| Crystal | Space group | Functional | r2SCAN ratio of the top to the bottom of the first phonon gap (1 if gapless) | r2SCAN-calculated energy of zero-point motion [meV atom⁻¹] | Vibrational contribution to the entropy at 298 K using the r²SCAN functional [J/(mol K)] |
|---|---|---|---|---|---|
| Sb2OF8 | C2/c | r2SCAN+rVV10, harmonic | 1.06 | 60.6 | 256 |